{"compound": "GaInBAs3", "space_group": "Imm2", "method": "PBEsol", "conventional cell volume (12 atoms) [Å³]": 252.1, "volume per atom [Å³]": 21.01}
{"compound": "NbTaSe8", "space_group": "P422", "method": "PET-OMAD-S (machine-learned potential)", "conventional cell volume [Å³]": 219.6, "number of atoms in the cell": 10, "volume per atom [Å³]": 21.96}
{"compound": "Zn5RhSr2", "space_group": "I4mm", "method": "r2SCAN", "conventional cell volume (Z = 2) [Å³]": 373.1, "volume per atom [Å³]": 23.32}
{"compound": "Pd2Co3Si10", "space_group": "C2/m", "method": "r2SCAN", "conventional cell volume [Å³]": 411.1, "number of atoms in the cell": 30}